Na2ReBr6 (P-31m) was studied in r2SCAN+rVV10, where its bulk modulus K equals 12 GPa.